HSE12 gives NaPdPS4 in I4/mcm a unit cell volume of 679.6 Å³ and a number of atoms in the cell of 28.
DFT (r2SCAN) predicts that FeB-type hafnium monoboride in #62 has a conventional cell volume of 103.2 Å³ and a number of atoms in the cell of 8.